First-principles data

CuAgAu2 in P4/mmm by DFT-r2SCAN => cell volume V 63.80 Å³, number of atoms in the cell 4, volume per atom 15.95 Å³
PSI3 in P21/m by r2SCAN+D4 => volume of the conventional unit cell 409.8 Å³, number of atoms in the cell 10
MgZn2As2 in P42/nmc by DFT-r2SCAN => unit cell volume (40 atoms) 849.6 Å³
CsLiAu2F8 in Imm2 by DFT-HSE06 => cell volume V 459.5 Å³, number of atoms in the cell 24, volume per atom 19.14 Å³
Mg11Mo12O48 in P-1 by r2SCAN+U => conventional cell volume (71 atoms) 945.0 Å³, volume per atom 13.31 Å³
stishovite (SiO2) in P42/mnm by PET-MAD-S 1.6 (machine-learned potential) => volume of the conventional unit cell 46.76 Å³, number of formula units Z 2
Ni2AuAgSn4 in C2/m by r2SCAN+rVV10 => unit cell volume 309.6 Å³, number of atoms in the cell 16
TaMn2B4 in Immm by DFT-r2SCAN => volume of the unit cell (14 atoms) 123.3 Å³
Pd5Au7 in C2/m by EAM (force field) => unit-cell volume (24 atoms) 385.5 Å³
HfSe in P63/mmc by PET-MAD-S 1.6 (machine-learned potential) => unit cell volume (Z = 2) 76.95 Å³
TaAl in P-6m2 by DFT-HSE06 => unit-cell volume (Z = 1) 34.16 Å³, volume per atom 17.08 Å³
TiNH in P4/nmm by DFT-PBEsol => unit cell volume (Z = 2) 55.69 Å³
MgO in F-43m by DFT-r2SCAN => cell volume V (Z = 4) 95.12 Å³
Th2HfSe6 in P-31m by r2SCAN+rVV10 => conventional cell volume (Z = 1) 275.0 Å³
SnSSe in P21/m by r2SCAN+D3(BJ) => unit cell volume (Z = 2) 148.3 Å³
La4Cu4O4SSe3 in P4mm by DFT-r2SCAN => cell volume (16 atoms) 285.5 Å³
LuIrO4 in Cmmm by DFT-r2SCAN => cell volume V 148.2 Å³, number of formula units Z 2, volume per atom 12.35 Å³
TaW2 in Fmmm by EAM (force field) => unit-cell volume 197.4 Å³, number of atoms in the cell 12
KCuTiSe3 in P21/m by DFT-r2SCAN => volume of the conventional unit cell (12 atoms) 281.4 Å³
LaBN2 in P-1 by DFT-r2SCAN => volume of the unit cell 306.2 Å³, number of formula units Z 6
In4P2AsSb in Pm by DFT-PBEsol => unit cell volume 226.5 Å³, number of formula units Z 1, volume per atom 28.32 Å³
CsLi(N3)2 in P21/m by r2SCAN+rVV10 => unit cell volume (16 atoms) 286.2 Å³
Ba2ZrNbO6 in P4/mmm by DFT-PBEsol => conventional cell volume (Z = 1) 141.6 Å³, volume per atom 14.16 Å³
Sr3Ta2TiO9 in P-3m1 by DFT-r2SCAN => unit cell volume (15 atoms) 191.4 Å³